{"compound": "Zn3SeTe2", "space_group": "Pmm2", "method": "PET-MAD-S 1.6 (machine-learned potential)", "unit cell volume (Z = 2) [Å³]": 318.1}
{"compound": "NbVC", "space_group": "P21/m", "method": "GGA-PBEsol", "conventional cell volume (Z = 2) [Å³]": 73.79}
{"compound": "ZrTaGe2", "space_group": "R-3m", "method": "GGA-PBE", "unit cell volume (hexagonal axes) [Å³]": 231.4, "number of atoms in the cell": 12}
{"compound": "Ti3Nb2Si3", "space_group": "P63/mcm", "method": "r²SCAN", "cell volume V (16 atoms) [Å³]": 256.3}
{"compound": "hexagonal CdTe", "method": "PET-OMat-S (machine-learned potential)", "cell volume V (4 atoms) [Å³]": 145.5, "volume per atom [Å³]": 36.37}
{"compound": "Sn2Pt2SSe7", "space_group": "Cm", "method": "r2SCAN+rVV10", "cell volume V [Å³]": 563.9, "number of formula units Z": 2}
{"compound": "BaAlSiH", "space_group": "P3m1", "method": "HSE", "cell volume V [Å³]": 83.75, "number of formula units Z": 1, "volume per atom [Å³]": 20.94}
{"compound": "RbCu4S3", "space_group": "P4/mmm", "method": "GGA-PBE", "unit cell volume (Z = 1) [Å³]": 149.2, "volume per atom [Å³]": 18.65}
{"compound": "Na2MnZnBi2", "space_group": "P-4m2", "method": "SevenNet-0 (machine-learned potential)", "volume of the conventional unit cell [Å³]": 159.1, "number of formula units Z": 1}
{"compound": "La3YCr4O16", "space_group": "P-4", "method": "r2SCAN+U", "cell volume [Å³]": 311.0, "number of formula units Z": 1, "volume per atom [Å³]": 12.96}
{"compound": "BaZn4SiAs2", "space_group": "P4/mmm", "method": "r²SCAN", "volume of the conventional unit cell (Z = 1) [Å³]": 165.1}
{"compound": "TaNi4", "space_group": "I4/m", "method": "GGA-PBEsol", "volume of the unit cell [Å³]": 116.2, "number of atoms in the cell": 10}
{"compound": "MnF3", "space_group": "R-3c", "method": "r²SCAN", "conventional cell volume (hexagonal axes, Z = 6) [Å³]": 327.8}
{"compound": "TlCoCl3", "space_group": "P63/mmc", "method": "r²SCAN", "volume of the unit cell [Å³]": 245.5, "number of atoms in the cell": 10}
{"compound": "Dy4Rh6CoSi6", "space_group": "Im-3m", "method": "GGA-PBE", "unit cell volume (Z = 2) [Å³]": 566.8}
{"compound": "Mn3Fe2Co", "space_group": "P3m1", "method": "r²SCAN", "volume of the conventional unit cell (Z = 4) [Å³]": 303.4}